Simulation summary

compound & space group & case & functional & remark & result & experimental value \\
\hline
Cr$_2$AlB$_2$ & P4/mbm & - & r2SCAN with spin–orbit coupling & - & MAE per unit volume 0.21 MJ/m³; magnetic anisotropy energy (MAE) 0.030 meV per magnetic atom & - \\
orthorhombic BaCrKO4 & Pnma & - & r2SCAN+U & - & hull distance 0.0 meV per atom; mass density 4.15 g/cc & - \\
NpTiCl6 & C2/m & - & HSE06 & - & calculated E$_g$^dir 2.14 eV & - \\
Fm-3m DyH2(111) on Fm-3m K2Te(111) & - & - & r2SCAN+rVV10 with HSE06 band edges & this method failed a lab check: a barrier's change between two metals on one substrate; 4f levels left out & Schottky barrier Φ$_n$ 0.228 eV; Schottky barrier Φ$_p$ 2.55 eV & - \\
HfNi5P2 & Immm & - & r2SCAN & - & elastic tensor component C$_{11}$ 312 GPa; elastic tensor component C$_{12}$ 128 GPa; elastic tensor component C$_{13}$ 158 GPa; elastic tensor component C$_{22}$ 411 GPa; elastic tensor component C$_{23}$ 143 GPa; elastic tensor component C$_{33}$ 321 GPa & - \\
YGaS$_3$ & Ama2 & Ga-on-S antisite, 4b site (0.25, 0.07, 0.71), under growth conditions most favorable to the defect & r2SCAN+rVV10 with HSE06 band edges & - & formation energy (charge +3, Fermi level at VBM) -1.59 eV; formation energy (charge +2, Fermi level at VBM) 0.00 eV; formation energy (charge +1, Fermi level at VBM) 0.89 eV; formation energy (charge -1, Fermi level at VBM) 5.05 eV; formation energy (charge -2, Fermi level at VBM) 7.55 eV; formation energy (charge -3, Fermi level at VBM) 10.66 eV & - \\
LiSi2N3 & Cmc21 & Si vacancy, in the growth that favours it most & r2SCAN with HSE06 band edges & - & defect formation energy at mid-gap 5.04 eV & - \\
LiCdInSe3 & Cm & - & M05-2X & - & calculated band-gap energy 4.3 eV & - \\
C40 chromium disilicide & P6$_2$22 & - & B1WC & - & calculated widest gap in the density of states around E$_F$ 1.403 eV; calculated highest occupied to lowest unoccupied eigenvalue gap 1.403 eV & band gap 0.3 eV (approximate) \\
Ba3Nb2TiO9 & P-3m1 & - & r2SCAN & - & cell parameter a 5.751 Å; c-axis length 7.044 Å; mass density 6.500 g/cc; mean NN distance 2.196 Å & - \\
CaGeF$_6$ & R$\bar{3}$ & - & an estimate of Ce³⁺'s light (r2SCAN+U ΔSCF and a learned potential's force constants, scaled to measurement) & - & estimated Ce³⁺ 5d–4f photoluminescence (PL) energy 4.39 eV & - \\
Ti0.5Zn0.5NiSb & F-43m & random alloy & r2SCAN & - & ΔH$_{mix}$ -60.8 meV per atom; Ω (regular solution model) -0.730 eV per shared site; net spin magnetization 0.00 Bohr magnetons per atom; mass density 7.65 g/cc; unit-cell volume increase over the Vegard value 0.2 % & - \\
SrPdSi$_3$ & I4mm & - & PBEsol & - & lowest zone-center optical phonon frequency (negative if imaginary) 127.7 cm-1; phonon-limited basal-plane resistivity at 300 K 15.64 micro-ohm cm; phonon-limited electrical resistivity ρ$_c$ at 300 K 31.29 micro-ohm cm; electron-phonon coupling strength λ 0.472; electron mean free path (EMFP) at 300 K 8.237 nm & - \\
MgCuAg14 & Amm2 & - & r2SCAN & - & formation energy 0.0 eV per atom & - \\
NaMnPO4 & Cmcm & - & HSE06 & - & largest magnitude of the magnetisation integrated over one Mn-centred atomic sphere 4.22 Bohr magnetons & - \\
La$_2$PtCuGe$_4$ & Amm2 & - & r2SCAN & - & Cu–Ge nearest-neighbor distance 2.39 Å; Pt–Ge nearest-neighbor distance 2.47 Å; La–Ge nearest-neighbor distance 3.21 Å & - \\